Simulation summary

## lutetium digermanate (C2/m, #12)
r²SCAN shifted to the HSE06 gap results
refractive index at 589 nm (at 6° from c): 1.79
refractive index at 589 nm (along b): 1.81
refractive index at 589 nm (nearly perpendicular to the bc plane): 1.82